Simulation summary

At the DFT-r2SCAN level, DyAgSn (space group P63mc) shows a states at the Fermi level per eV per atom of its element (Dy 5d) of 0.23, a states at the Fermi level per eV per atom of its element (Ag 4d) of 0.025, a states at the Fermi level per eV per atom of its element (Sn 5s) of 0.003 and a states at the Fermi level per eV per atom of its element (Sn 5p) of 0.075.

According to DFT-r2SCAN, tetragonal LaCu2GaSi (space group P4/nmm, tetragonal) has a states at the Fermi level per eV per atom of its element (La 5d) of 0.67, a states at the Fermi level per eV per atom of its element (La 4f) of 0.081, a states at the Fermi level per eV per atom of its element (Cu 3d) of 0.13, a states at the Fermi level per eV per atom of its element (Ga 4s) of 0.035, a states at the Fermi level per eV per atom of its element (Ga 4p) of 0.40 and a states at the Fermi level per eV per atom of its element (Si 3p) of 0.37.

According to r2SCAN+rVV10, orthorhombic Na3PtSb2 (space group Immm, orthorhombic) has a states at the Fermi level per eV per atom of its element (Pt 5d) of 0.29, a states at the Fermi level per eV per atom of its element (Sb 5s) of 0.012 and a states at the Fermi level per eV per atom of its element (Sb 5p) of 0.59.

According to DFT-r2SCAN, orthorhombic La11Ni4Al9 (space group Cmmm, orthorhombic) has a states at the Fermi level per eV per atom of its element (La 5d) of 0.64, a states at the Fermi level per eV per atom of its element (La 4f) of 0.095, a states at the Fermi level per eV per atom of its element (Ni 3d) of 0.29 and a states at the Fermi level per eV per atom of its element (Al 3p) of 0.39.